DFT results

Compound; Symmetry; Case; Method; BTE-predicted c-direction phonon thermal conductivity κ_ph at 300 K in HSE06 [W m⁻¹ K⁻¹]; experimental value
rhombohedral perovskite LaAlO₃; -; temperature: 300; HSE06; 10.33; thermal conductivity 0.32 W/(cm K), or 32 W/(m K) (single crystal, substrate at superconducting YBCO bolometer operating temperature)
cristobalite-type BPO4; I-4; temperature: 300; HSE06; 43.59; -